DFT results

Rb2PdF4 in P4/mmm by r2SCAN => m_e* in the ab plane 3.3 mₑ
orthorhombic TiNbPd₄ in Pmmm by r2SCAN => bulk modulus K 192 GPa
tetragonal NiRhAs in P4/nmm by r2SCAN => magnetic moment per atom 0.00 μ_B/atom
orthorhombic BaAu₃In in Cmcm by HSE06 => theoretical E_g 0.00 eV
Ba2Ag4ZnIn3 in P-4m2 by r2SCAN => unscreened intraband plasma energy 4.21 eV, minimum Drude plasma frequency over polarization directions 3.77 eV, lowest plasmon excitation energy 8.97 eV, −ε_1/ε_2 at 633 nm 0.76, α_s (opaque sample) 32 %, visible light transmittance of a 10 nm film 33 %
orthorhombic SrLaSnSbO₇ in Imma by r2SCAN => formation energy -2.59 eV per atom
P63/mmc Mg(10-11) on P-31m BaSb2O6(11-20), fit 3 by r²SCAN+rVV10 (remark: this method failed a lab check: work of separation) => ideal work of separation 2.87 J/m²
Cs2Cd3Br8 in C2/m by r²SCAN+rVV10 => ΔE_hull 57 meV atom⁻¹, atomization energy per atom 2.68 eV per atom, D_calc 4.31 g cm⁻³
monoclinic Ag₂HgSnTe₃S in Cm, N on the Te site, site 4b at 0.12 0.24 0.73, in the growth that favours it most by r²SCAN+rVV10 with HSE06 band edges => defect formation energy at mid-gap 3.70 eV
tetragonal Mg₄AgGa₅ in P4/mmm by r2SCAN => unscreened intraband plasma energy 8.13 eV, minimum Drude plasma frequency over polarization directions 6.59 eV, lowest plasmon excitation energy 13.15 eV, −ε_1/ε_2 at 633 nm 1.0, α_s (opaque sample) 18 %, visible light transmittance of a 10 nm film 17 %
tetragonal Sc₄HfRu in P4/mmm by r2SCAN => ε_2 at 3 eV excluding the intraband (Drude) term 12, ε_2 at 5 eV excluding the intraband (Drude) term 7.7
monoclinic Mo₂OF₈ in C2/m by r²SCAN+U+rVV10 (remark: has imaginary modes) => most imaginary phonon frequency -181 cm^-1, upper limit of the phonon spectrum 760 cm^-1, highest Γ-point LO phonon wavenumber 756 cm^-1
scheelite hafnium germanate, N on the O site by r²SCAN, against HSE06's band edges => peak emission energy E_em of the defect 2.60 eV, classical capture barrier height in the configuration coordinate diagram 1.35 eV
half-Heusler TiPtGe in F4̄3m, Ir on the Ge site, 1 in 8 by DD-RSH-CAM (remark: doubtful: the moment doesn't fit the electron count, so bands are partly filled on this k-mesh) => theoretical max. energy gap near E_F 0.368 eV, theoretical gap between the highest occupied and lowest unoccupied levels 0.000 eV, total spin magnetic moment of the cell 0.750 Bohr magnetons, maximum site-projected spin moment 0.818 Bohr magnetons
monoclinic Ba₂Cu(PO₄)₂ in C2/m by r²SCAN+U => ΔE_hull 0.0 meV atom⁻¹, D_calc 4.21 g cm⁻³
scheelite lutetium orthoniobate in I4₁/a, Mg on the Lu site, in the growth that favours it most by r²SCAN with HSE06 band edges => formation energy at the VBM for charge state -1 3.21 eV